Ca2Pt2ZnIn3 (Cm) | DFT (r2SCAN) | Fermi-level density of states g(EF) in the presence of SOC 0.41 per eV per atom
AuSn2Sb (R3m) | r²SCAN+rVV10 | Fermi-level density of states g(EF) in the presence of SOC 0.26 per eV per atom
SrMg2Pd2Sn2 (R-3m) | DFT (r2SCAN) | Fermi-level density of states g(EF) in the presence of SOC 0.42 per eV per atom
TmPt2Si2 (I4/mmm) | DFT (r2SCAN) | Fermi-level density of states g(EF) in the presence of SOC 0.51 per eV per atom
Fe3Pd2Pt (Cmmm) | DFT (r2SCAN) | Fermi-level density of states g(EF) in the presence of SOC 0.61 per eV per atom
Sr2CuAu4Al3 (P-4m2) | DFT (r2SCAN) | Fermi-level density of states g(EF) in the presence of SOC 0.46 per eV per atom
TaNb6Ge (R-3m) | DFT (r2SCAN) | Fermi-level density of states g(EF) in the presence of SOC 0.77 per eV per atom
LaMgAu4Al2 (R-3m) | DFT (r2SCAN) | Fermi-level density of states g(EF) in the presence of SOC 0.40 per eV per atom
RuIr3O8 (Immm) | DFT (r2SCAN) | Fermi-level density of states g(EF) in the presence of SOC 0.41 per eV per atom | cohesion energy calculated with SO coupling 5.04 eV atom⁻¹
Ni14IrZn (Amm2) | DFT (r2SCAN) | Fermi-level density of states g(EF) in the presence of SOC 1.13 per eV per atom | cohesion energy calculated with SO coupling 4.49 eV atom⁻¹
Rb12Au6O (R-3) | DFT (r2SCAN) | Fermi-level density of states g(EF) in the presence of SOC 0.71 per eV per atom
YbZr2Ru3 (P4/mmm) | DFT (r2SCAN) | Fermi-level density of states g(EF) in the presence of SOC 0.89 per eV per atom
TiNbWIr (F-43m) | DFT (r2SCAN) | Fermi-level density of states g(EF) in the presence of SOC 0.18 per eV per atom | cohesion energy calculated with SO coupling 6.70 eV atom⁻¹
Hg2Ge2As3P (C2) | r²SCAN+rVV10 | Fermi-level density of states g(EF) in the presence of SOC 0.002 per eV per atom
In4GaSn4 (P2/m) | DFT (r2SCAN) | Fermi-level density of states g(EF) in the presence of SOC 0.50 per eV per atom
TiVWCr (F-43m) | DFT (r2SCAN) | Fermi-level density of states g(EF) in the presence of SOC 0.89 per eV per atom | cohesion energy calculated with SO coupling 5.03 eV atom⁻¹